## SrGeF in R-3m, #166
PET-MAD-S 1.6 (machine-learned potential) results
unit cell volume (hexagonal axes, Z = 6): 373.8 Å³

## MgMnPd6 in P4/mmm
DFT-r2SCAN results
unit cell volume (Z = 1): 120.2 Å³

## MgZnSn2O6 in R3
SevenNet-l3i5 (machine-learned potential) results
unit cell volume (hexagonal axes): 355.0 Å³
number of formula units Z: 3
volume per atom: 11.83 Å³

## RbNaNb2O6 in R3, #146
r2SCAN+rVV10 results
unit cell volume (hexagonal axes): 771.6 Å³
number of formula units Z: 6

## Pt3PdCoNiSi6 in Pm
PET-OMat-S (machine-learned potential) results
unit cell volume: 164.2 Å³
number of atoms in the cell: 12

## ordered In0.4Al0.6N in R3m, #160
PET-OMat-S (machine-learned potential) results
unit cell volume (hexagonal axes): 381.1 Å³
number of atoms in the cell: 30
volume per atom: 12.70 Å³

## Sc3InS6 in R3
MACE-MPA-0 (machine-learned potential) results
unit cell volume (hexagonal axes): 647.4 Å³
number of atoms in the cell: 30
volume per atom: 21.58 Å³

## MoVS3Te in P3m1
optB88-vdW results
unit cell volume: 119.2 Å³
number of formula units Z: 1